We ran r2SCAN meta-GGA on Au2 Pd9 Pt1 (P4/mmm, no. 123) and found that its plasma energy ħω_p is 5.43 eV, its rms electron group velocity at E_F is 3.65 ×10⁵ m/s, its interconnect figure of merit ρλ is 8.31 ×10⁻¹⁶ Ω m², its ħω_p,min is 5.27 eV, its largest principal plasma frequency is 5.51 eV and its ρλ product along the best axis is 7.98 ×10⁻¹⁶ Ω m². We ran r2SCAN meta-GGA on O6 Rh1 Sr2 Ti1 (Fm-3m, no. 225) and found that its Ti–O nearest-neighbor distance is 1.94 Å, its Rh–O nearest-neighbor distance is 1.97 Å and its Sr–O nearest-neighbor distance is 2.76 Å. We ran r2SCAN meta-GGA on C3 Cl3 Cs1 O3 Os1 (P21/c, no. 14) and found that its shear modulus μ is 3.5 GPa, its E-modulus is 9.1 GPa, its Poisson's ratio is 0.29, its density ρ is 3.26 g/cm^3, its bulk modulus is 6.9 GPa and its universal elastic anisotropy index is 1.5. When type-I clathrate elemental silicon (Pm-3n, no. 223) is calculated with r2SCAN meta-GGA, the static k value is 9.6. In experiments on Si (Fd-3m), the static permittivity is 11.9 (DC). We ran r2SCAN+rVV10 on Ru4Si3 (001) (Pnma)/AlGaN2 (010) (Pmc21) [wurtzite (10-10)] (remark: this method failed a lab check: work of separation) and found that its work of separation is 2.62 J/m². We ran r2SCAN meta-GGA on TaNbRh2Sn2 (Pm) and found that its bulk modulus B_0 is 175 GPa. When chalcopyrite cadmium tin diarsenide (-1.5% biaxial strain in the (100) plane) is calculated with DFT (PBEsol), the total energy per atom referenced to zero strain is 2.717 meV per atom and the half-trace of the in-plane stress tensor (compression negative) is -1.051 GPa. When Ag2 Ga2 S1 Te3 (C2, no. 5) is calculated with HSEsol (remark: without LO-TO splitting), the top zone-centre optical mode is 331 cm⁻¹. We ran r2SCAN meta-GGA on Au1 Ni1 Se2 (P21/m, no. 11) and found that its N(E_F) including spin-orbit coupling is 0.32 per eV per atom. When interstitial O in Ba1 La2 O5 Pt1 (P4/mbm, no. 127) is calculated with r2SCAN with HSE06 band edges (remark: further charges may be stable), the acceptor ionization energy (0/-) is 1.33 eV, the (0/-) CTL below the CBM is 2.34 eV, the (-/2-) CTL above the VBM is 2.33 eV and the (-/2-) CTL below the CBM is 1.34 eV. We ran HSE06 hybrid DFT on Fe2 Hf1 Pd8 (C2/m, no. 12) and found that its computed bandgap is 0.00 eV. We ran r2SCAN+rVV10 on iodine oxytrifluoride (P212121, no. 19) and found that its EFG V_zz (I) is -68.9 ×10²¹ V/m², its EFG asymmetry (I) is 0.05, its magnitude of the I quadrupole coupling constant is 1146 MHz, its highest ν_NQR(I) is 344 MHz, its EFG V_zz (O) is 17.2 ×10²¹ V/m² and its EFG asymmetry (O) is 0.22. When Sr2Pb2CuFeO6 (Pmc21) is calculated with r2SCAN+U, the EFG V_zz (Sr) is -1.93 ×10²¹ V/m², the EFG asymmetry (Sr) is 0.55, the magnitude of the Sr quadrupole coupling constant is 14.2 MHz, the highest ν_NQR(Sr) is 2.31 MHz, the EFG V_zz (Pb) is -44.0 ×10²¹ V/m² and the EFG asymmetry (Pb) is 0.48. We ran r2SCAN with spin–orbit coupling on positive charge carriers (holes) in Ba5 Nb2 O10 (Cmc21, no. 36) (remark: The holes are so heavy that they may hop rather than move in bands, which the calculation assumes) and found that its thermoelectric power at 300 K and a carrier density of 1e+18 cm⁻³ is 762 uV/K, its thermoelectric power at 300 K and a carrier density of 1e+19 cm⁻³ is 563 uV/K, its thermoelectric power at 300 K and a carrier density of 1e+20 cm⁻³ is 365 uV/K and its thermoelectric power at 300 K and a carrier density of 1e+21 cm⁻³ is 166 uV/K. We ran r2SCAN meta-GGA on AgCuF4 (I4/mcm) and found that its stiffness matrix element C11 is 83.2 GPa, its stiffness matrix element C12 is 44.0 GPa, its stiffness matrix element C13 is 56.5 GPa, its stiffness matrix element C33 is 118 GPa, its stiffness matrix element C44 is 13.6 GPa and its stiffness matrix element C66 is 26.4 GPa. When Ba2 Pt1 Si1 (P21/m, no. 11) is calculated with r2SCAN meta-GGA, the electronic DOS at the Fermi energy is 0.46 per eV per atom. When Ag on the Ta site in Ag3 S4 Ta1 (P-43m, no. 215) is calculated with HSE06 hybrid DFT (remark: further charges may be stable), the (2-/3-) CTL above the VBM is 2.53 eV and the (2-/3-) CTL below the CBM is 0.25 eV. When Bi1 P2 Sn1 (R-3m, no. 166) is calculated with r2SCAN meta-GGA, the luminous transmittance T_lum for a 10 nm thin film is 7 %, the width of the energy range where the principal components of Re ε differ in sign is 0.00 eV and the mean imaginary part of the interband dielectric function from 800 to 2500 nm is 50. We ran PET-OMat-S (machine-learned potential) on Cu1 Ni1 Sn2 (P21/m, no. 11) and found that its Hill shear modulus is 33.03 GPa, its modulus of elasticity (Hill average) is 88.21 GPa, its Poisson's ratio (Voigt–Reuss–Hill average) is 0.336, its longitudinal wave speed c_L in a polycrystal is 3.966 km s⁻¹, its isotropic aggregate V_S is 1.973 km s⁻¹ and its Debye temperature from elastic constants is 253.4 K. We ran HSE06 with spin–orbit coupling on positive charge carriers (holes) in tellurium(IV) oxide (P-1, no. 2) and found that its thermoelectric power at 300 K and a carrier density of 1e+18 cm⁻³ is 716 uV/K, its thermoelectric power at 300 K and a carrier density of 1e+19 cm⁻³ is 518 uV/K, its thermoelectric power at 300 K and a carrier density of 1e+20 cm⁻³ is 322 uV/K and its thermoelectric power at 300 K and a carrier density of 1e+21 cm⁻³ is 139 uV/K. We ran r2SCAN with spin–orbit coupling on conduction-band electrons in O9 Sc1 V3 (C2/c, no. 15) and found that its (S²σ/τ)_max at T = 300 K is 4.9 ×10¹⁰ W/(m K² s), its (S²σ/τ)_max at T = 600 K is 8.5 ×10¹⁰ W/(m K² s) and its (S²σ/τ)_max at T = 900 K is 10 ×10¹⁰ W/(m K² s). When Ca2HgAs2 (Cmc21) is calculated with r2SCAN+rVV10, the electron m* (∥ b) is 0.14 mₑ, the electron effective mass along c is 0.15 mₑ and the electron mass parallel to the a-axis is 0.16 mₑ. When Cr1 Mn1 O8 Sb2 (Cmmm, no. 65) is calculated with r2SCAN+U shifted to the HSE06 gap, the long-wavelength refractive index is 2.05, the optical permittivity ε_opt is 4.19, the refractive index at a wavelength of 589 nm is 2.10, the birefringence Δn at long wavelengths is 0.197, the birefringence value (Δn) at λ = 589 nm is 0.209 and the constringence is 27. We ran r2SCAN meta-GGA on Mg1 Ni6 Si4 (P-6m2, no. 187) and found that its interband imaginary permittivity ε″ at 3 eV is 11 and its interband imaginary permittivity ε″ at 5 eV is 9.2.